Calculations on Ru2Ni in I4/mmm with HSE06 yield a unit-cell volume of 74.58 Å³ and a number of atoms in the cell of 6.